Simulation summary

Calculations on Zn2PdF8 (C2/m) with DFT-r2SCAN yield a mean Zn Bader volume of 8.6 Å^3, a mean Pd Bader volume of 10.5 Å^3 and a mean F Bader volume of 12.8 Å^3.
With DFT-r2SCAN, we obtain for the titanium aluminum germanide TiAlGe (P4/nmm, #129) a mean Ti Bader volume of 11.6 Å^3, a mean Al Bader volume of 11.4 Å^3 and a mean Ge Bader volume of 26.8 Å^3.
With DFT-r2SCAN, we obtain for the Sc-Cu-Ga compound Sc2Cu2Ga (P4/mbm, #127) a mean Sc Bader volume of 11.3 Å^3, a mean Cu Bader volume of 19.2 Å^3 and a mean Ga Bader volume of 22.7 Å^3.
With DFT-r2SCAN, we obtain for the barium lanthanum rhodium oxide Ba2LaRhO6 (C2/m, #12) a mean Ba Bader volume of 23.5 Å^3, a mean La Bader volume of 17.2 Å^3, a mean Rh Bader volume of 10.0 Å^3 and a mean O Bader volume of 13.6 Å^3.
With DFT-r2SCAN, we obtain for Ti2Pt2Cu2ZnAl (P-4m2) a mean Ti Bader volume of 9.5 Å^3, a mean Pt Bader volume of 24.2 Å^3, a mean Cu Bader volume of 13.8 Å^3, a mean Zn Bader volume of 12.1 Å^3 and a mean Al Bader volume of 6.5 Å^3.
Calculations on the lithium dysprosium thulium selenide Li2DyTmSe4 (P2/m, #10) with DFT-r2SCAN yield a mean Li Bader volume of 4.1 Å^3, a mean Dy Bader volume of 16.1 Å^3, a mean Tm Bader volume of 15.0 Å^3 and a mean Se Bader volume of 35.7 Å^3.
Calculations on the strontium lead magnesium chloride SrPb2MgCl8 (P2/m, #10) with r²SCAN+rVV10 yield a mean Sr Bader volume of 19.3 Å^3, a mean Pb Bader volume of 24.0 Å^3, a mean Mg Bader volume of 5.7 Å^3 and a mean Cl Bader volume of 33.5 Å^3.
With DFT-r2SCAN, we obtain for lanthanum yttrium sulfide (Pnma, #62) a mean La Bader volume of 20.3 Å^3, a mean Y Bader volume of 14.6 Å^3 and a mean S Bader volume of 27.5 Å^3.
Calculations on the Nb-Pd-Pt-Al compound NbPdPtAl (P4mm, #99) with DFT-r2SCAN yield a mean Nb Bader volume of 14.5 Å^3, a mean Pd Bader volume of 19.6 Å^3, a mean Pt Bader volume of 21.3 Å^3 and a mean Al Bader volume of 5.1 Å^3.
Calculations on the Ti-Ag-Zn compound Ti4AgZn5 (P4/mmm, #123) with DFT-r2SCAN yield a mean Ti Bader volume of 12.2 Å^3, a mean Ag Bader volume of 17.3 Å^3 and a mean Zn Bader volume of 17.6 Å^3.
Calculations on the silver bismuth copper fluoride AgBiCuF6 (C2/c, #15) with r²SCAN+U yield a mean Ag Bader volume of 20.8 Å^3, a mean Bi Bader volume of 18.7 Å^3, a mean Cu Bader volume of 9.4 Å^3 and a mean F Bader volume of 14.8 Å^3.
Calculations on Sr2(O2)F2 (C2/m, #12) with DFT-r2SCAN yield a mean Sr Bader volume of 16.7 Å^3, a mean O Bader volume of 13.4 Å^3 and a mean F Bader volume of 16.3 Å^3.
With DFT-r2SCAN, we obtain for Zr5BN4 (I4/m) a mean Zr Bader volume of 11.7 Å^3, a mean B Bader volume of 15.1 Å^3 and a mean N Bader volume of 13.0 Å^3.
With DFT-r2SCAN, we obtain for the Mg-Zr-Sn compound MgZr2Sn (P4/mmm, #123) a mean Mg Bader volume of 6.6 Å^3, a mean Zr Bader volume of 22.3 Å^3 and a mean Sn Bader volume of 35.0 Å^3.
With DFT-r2SCAN, we obtain for CeB4 (P4/mbm) a mean Ce Bader volume of 17.8 Å^3 and a mean B Bader volume of 8.7 Å^3.
With DFT-r2SCAN, we obtain for the vanadium chromium boride V9Cr3B8 (P2/m, #10) a mean V Bader volume of 8.9 Å^3, a mean Cr Bader volume of 10.7 Å^3 and a mean B Bader volume of 9.7 Å^3.
With DFT-r2SCAN, we obtain for BiZrTaO6 (P-31c) a mean Bi Bader volume of 18.1 Å^3, a mean Zr Bader volume of 10.1 Å^3, a mean Ta Bader volume of 9.0 Å^3 and a mean O Bader volume of 14.5 Å^3.
With DFT-r2SCAN, we obtain for the Y-Ni-Ga compound YNiGa2 (Cmmm, #65) a mean Y Bader volume of 16.0 Å^3, a mean Ni Bader volume of 16.1 Å^3 and a mean Ga Bader volume of 19.6 Å^3.
Calculations on Zr4CAs2N (P-3m1) with DFT-r2SCAN yield a mean Zr Bader volume of 13.1 Å^3, a mean C Bader volume of 15.7 Å^3, a mean As Bader volume of 23.9 Å^3 and a mean N Bader volume of 13.7 Å^3.
With r²SCAN+rVV10, we obtain for Rb2InSbI6 (R3, #146) a mean Rb Bader volume of 33.5 Å^3, a mean In Bader volume of 26.7 Å^3, a mean Sb Bader volume of 23.5 Å^3 and a mean I Bader volume of 54.9 Å^3.
With DFT-r2SCAN, we obtain for Y2RhSn4 (Amm2) a mean Y Bader volume of 17.7 Å^3, a mean Rh Bader volume of 22.9 Å^3 and a mean Sn Bader volume of 28.7 Å^3.
With r²SCAN+rVV10, we obtain for Cs2Yb2AsP (P4mm, #99) a mean Cs Bader volume of 40.6 Å^3, a mean Yb Bader volume of 19.4 Å^3, a mean As Bader volume of 44.1 Å^3 and a mean P Bader volume of 41.9 Å^3.
With r²SCAN+rVV10, we obtain for YICl (C2/m, #12) a mean Y Bader volume of 18.1 Å^3, a mean I Bader volume of 45.8 Å^3 and a mean Cl Bader volume of 30.0 Å^3.
Calculations on the barium magnesium germanide Ba3Mg4Ge4 (Immm, #71) with DFT-r2SCAN yield a mean Ba Bader volume of 27.9 Å^3, a mean Mg Bader volume of 8.9 Å^3 and a mean Ge Bader volume of 43.1 Å^3.